Li8Fe3Pd9 in Pmmm
functional: DFT (r2SCAN)
theoretical density: 7.30 g/cm³
signed distance to the hull of all other phases (positive above): 41 meV atom⁻¹
E_coh per atom: 3.48 eV/atom
D(E_F): 0.31 per eV per atom

CoMnF6 in P312
functional: r2SCAN+U
theoretical density: 4.22 g/cm³
signed distance to the hull of all other phases (positive above): 19 meV atom⁻¹

VO in Pm-3m
functional: DFT-PBE
theoretical density: 5.55 g/cm³
signed distance to the hull of all other phases (positive above): -79 meV atom⁻¹
E_coh per atom: 6.24 eV/atom
D(E_F): 0.64 per eV per atom
expt.: VO (Fm-3m): cohesive energy 1195 kJ/mol, or 6.193 eV per atom (heats of formation); VO (cubic, defect NaCl type, Fm-3m): density 5.76 g/cm³

In2ScN3 in P-3m1
functional: DFT-PBEsol
theoretical density: 7.238 g/cm³
average nearest-neighbor distance ⟨d_NN⟩: 2.284 Å
a: 3.263 Å
c-axis length: 7.879 Å
⟨d_NN⟩ (Sc site, 6-fold coordination): 2.249 Å

B1 BaO
functional: DFT (r2SCAN)
theoretical density: 5.98 g/cm³
E_coh per atom: 5.20 eV/atom
expt.: density 5.992 g/cm³ (rock salt, 298 K, X-ray density), cohesive energy 241 kcal/mol (298 K)

Ag2MgF4 in I4/mmm
functional: DFT (r2SCAN)
theoretical density: 5.68 g/cm³
signed distance to the hull of all other phases (positive above): 37 meV atom⁻¹

Li2LaCuAs2 in P3m1
functional: DFT (r2SCAN)
theoretical density: 5.57 g/cm³
signed distance to the hull of all other phases (positive above): -22 meV atom⁻¹
E_coh per atom: 3.82 eV/atom

Sr2I3Br in P21
functional: r2SCAN+rVV10
theoretical density: 4.50 g/cm³
signed distance to the hull of all other phases (positive above): 33 meV atom⁻¹
E_coh per atom: 3.67 eV/atom